Calculated properties

Mo6Ta5Nb (Immm)
functional: DFT (PBEsol)
unit cell volume (24 atoms): 391.4 Å³
volume per atom: 16.31 Å³